Computed values

Q: What does SCAN give for fcc calcium (+3% uniaxial strain along [111], other dimensions held)?
A: The basal-plane resistivity scaling figure of merit (ρ0λ) is 11.99 10⁻¹⁶ Ω m² and the ρλ along the c-axis is 13.29 10⁻¹⁶ Ω m².

Q: What does PBEsol give for NbV2Au3 (space group P4/mmm)?
A: The basal-plane resistivity scaling figure of merit (ρ0λ) is 5.354 10⁻¹⁶ Ω m², the ρλ along the c-axis is 14.66 10⁻¹⁶ Ω m², the Poisson's ratio νH in the Hill approximation is 0.339, the polycrystalline longitudinal sound velocity is 4.606 km/s, the transverse acoustic velocity vT in polycrystalline form is 2.274 km/s and the ΘD (elastic) is 304.4 K.